According to r2SCAN, spinel Al2CdS4 has a volume of the conventional unit cell (Z = 8) of 1090 Å³. According to r²SCAN+rVV10, InSbS3 [Pnma, orthorhombic] has a volume of the conventional unit cell of 473.6 Å³, a number of formula units Z of 4 and a volume per atom of 23.68 Å³.